1. Ca4ScSn3 in I4/mcm: r2SCAN absorption cross section per unit volume of a small sphere in water from 400 to 700 nm 15 μm²/μm³, absorption cross section per unit volume of a small sphere in water from 700 to 1350 nm 4.1 μm²/μm³
2. Cu4Li5P6 in No. 71: r2SCAN absorption cross section per unit volume of a small sphere in water from 400 to 700 nm 9.5 μm²/μm³, absorption cross section per unit volume of a small sphere in water from 700 to 1350 nm 17 μm²/μm³
3. AuZr3S in No. 63: r2SCAN absorption cross section per unit volume of a small sphere in water from 400 to 700 nm 17 μm²/μm³, absorption cross section per unit volume of a small sphere in water from 700 to 1350 nm 4.7 μm²/μm³
4. Pd2Ca8Sb in No. 12: r2SCAN absorption cross section per unit volume of a small sphere in water from 400 to 700 nm 34 μm²/μm³, absorption cross section per unit volume of a small sphere in water from 700 to 1350 nm 7.4 μm²/μm³
5. B19′ CuZr martensite: r2SCAN absorption cross section per unit volume of a small sphere in water from 400 to 700 nm 19 μm²/μm³, absorption cross section per unit volume of a small sphere in water from 700 to 1350 nm 4.5 μm²/μm³
6. AlAg6 in No. 139: r2SCAN absorption cross section per unit volume of a small sphere in water from 400 to 700 nm 21 μm²/μm³, absorption cross section per unit volume of a small sphere in water from 700 to 1350 nm 1.3 μm²/μm³
7. Ca3Ag11 in Immm: r2SCAN absorption cross section per unit volume of a small sphere in water from 400 to 700 nm 39 μm²/μm³, absorption cross section per unit volume of a small sphere in water from 700 to 1350 nm 2.7 μm²/μm³
8. Fe2HfSc in No. 123: r2SCAN absorption cross section per unit volume of a small sphere in water from 400 to 700 nm 15 μm²/μm³, absorption cross section per unit volume of a small sphere in water from 700 to 1350 nm 4.0 μm²/μm³
9. InRh2Ba in No. 194: r2SCAN absorption cross section per unit volume of a small sphere in water from 400 to 700 nm 17 μm²/μm³, absorption cross section per unit volume of a small sphere in water from 700 to 1350 nm 6.3 μm²/μm³
10. AuBa4Se3 in No. 221: r2SCAN+rVV10 absorption cross section per unit volume of a small sphere in water from 400 to 700 nm 2.3 μm²/μm³, absorption cross section per unit volume of a small sphere in water from 700 to 1350 nm 0.81 μm²/μm³
11. MnCr4Nb5 in No. 123: r2SCAN absorption cross section per unit volume of a small sphere in water from 400 to 700 nm 7.8 μm²/μm³, absorption cross section per unit volume of a small sphere in water from 700 to 1350 nm 5.0 μm²/μm³
12. Ca2Zn3Ga4Al in P-4m2: r2SCAN absorption cross section per unit volume of a small sphere in water from 400 to 700 nm 11 μm²/μm³, absorption cross section per unit volume of a small sphere in water from 700 to 1350 nm 5.9 μm²/μm³
13. Sn3Mg6Sr2 in No. 189: r2SCAN absorption cross section per unit volume of a small sphere in water from 400 to 700 nm 11 μm²/μm³, absorption cross section per unit volume of a small sphere in water from 700 to 1350 nm 4.0 μm²/μm³
14. Sc8CTe3Se3 in R-3m: r2SCAN absorption cross section per unit volume of a small sphere in water from 400 to 700 nm 21 μm²/μm³, absorption cross section per unit volume of a small sphere in water from 700 to 1350 nm 9.6 μm²/μm³
15. InAu4Ag4 in No. 139: r2SCAN absorption cross section per unit volume of a small sphere in water from 400 to 700 nm 34 μm²/μm³, absorption cross section per unit volume of a small sphere in water from 700 to 1350 nm 1.0 μm²/μm³
16. IrSc3C4 in No. 71: r2SCAN absorption cross section per unit volume of a small sphere in water from 400 to 700 nm 11 μm²/μm³, absorption cross section per unit volume of a small sphere in water from 700 to 1350 nm 7.6 μm²/μm³
17. Sc4AsSe3 in No. 139: r2SCAN absorption cross section per unit volume of a small sphere in water from 400 to 700 nm 16 μm²/μm³, absorption cross section per unit volume of a small sphere in water from 700 to 1350 nm 23 μm²/μm³
18. AgPd2B in No. 160: r2SCAN absorption cross section per unit volume of a small sphere in water from 400 to 700 nm 25 μm²/μm³, absorption cross section per unit volume of a small sphere in water from 700 to 1350 nm 6.2 μm²/μm³
19. Pt3Y5 in No. 193: r2SCAN absorption cross section per unit volume of a small sphere in water from 400 to 700 nm 24 μm²/μm³, absorption cross section per unit volume of a small sphere in water from 700 to 1350 nm 5.0 μm²/μm³
20. La4N2BrCl in No. 187: r2SCAN absorption cross section per unit volume of a small sphere in water from 400 to 700 nm 33 μm²/μm³, absorption cross section per unit volume of a small sphere in water from 700 to 1350 nm 6.9 μm²/μm³
21. In9Sr3Ge2 in No. 71: r2SCAN absorption cross section per unit volume of a small sphere in water from 400 to 700 nm 12 μm²/μm³, absorption cross section per unit volume of a small sphere in water from 700 to 1350 nm 3.8 μm²/μm³
22. NiFe3 in No. 10: r2SCAN absorption cross section per unit volume of a small sphere in water from 400 to 700 nm 16 μm²/μm³, absorption cross section per unit volume of a small sphere in water from 700 to 1350 nm 5.1 μm²/μm³
23. Zn2YSr in No. 123: r2SCAN absorption cross section per unit volume of a small sphere in water from 400 to 700 nm 23 μm²/μm³, absorption cross section per unit volume of a small sphere in water from 700 to 1350 nm 7.1 μm²/μm³
24. Sn2Pt9Sb in No. 123: r2SCAN absorption cross section per unit volume of a small sphere in water from 400 to 700 nm 8.6 μm²/μm³, absorption cross section per unit volume of a small sphere in water from 700 to 1350 nm 2.2 μm²/μm³
25. Pt3MgSc2 in No. 123: r2SCAN absorption cross section per unit volume of a small sphere in water from 400 to 700 nm 32 μm²/μm³, absorption cross section per unit volume of a small sphere in water from 700 to 1350 nm 4.7 μm²/μm³
26. Ga3Rh2Mn in No. 123: r2SCAN absorption cross section per unit volume of a small sphere in water from 400 to 700 nm 16 μm²/μm³, absorption cross section per unit volume of a small sphere in water from 700 to 1350 nm 5.4 μm²/μm³
27. W2LaB6 in No. 71: r2SCAN absorption cross section per unit volume of a small sphere in water from 400 to 700 nm 18 μm²/μm³, absorption cross section per unit volume of a small sphere in water from 700 to 1350 nm 5.0 μm²/μm³
28. SrPdGe3 in I4mm: r2SCAN absorption cross section per unit volume of a small sphere in water from 400 to 700 nm 14 μm²/μm³, absorption cross section per unit volume of a small sphere in water from 700 to 1350 nm 6.0 μm²/μm³
29. Ga2V3N in No. 213: r2SCAN absorption cross section per unit volume of a small sphere in water from 400 to 700 nm 14 μm²/μm³, absorption cross section per unit volume of a small sphere in water from 700 to 1350 nm 5.1 μm²/μm³
30. SnAu2P2 in No. 63: r2SCAN absorption cross section per unit volume of a small sphere in water from 400 to 700 nm 19 μm²/μm³, absorption cross section per unit volume of a small sphere in water from 700 to 1350 nm 7.2 μm²/μm³
31. Au8Zn in I4/mmm: r2SCAN absorption cross section per unit volume of a small sphere in water from 400 to 700 nm 31 μm²/μm³, absorption cross section per unit volume of a small sphere in water from 700 to 1350 nm 1.2 μm²/μm³
32. Al3RuLa3Ge2 in No. 189: r2SCAN absorption cross section per unit volume of a small sphere in water from 400 to 700 nm 9.3 μm²/μm³, absorption cross section per unit volume of a small sphere in water from 700 to 1350 nm 3.6 μm²/μm³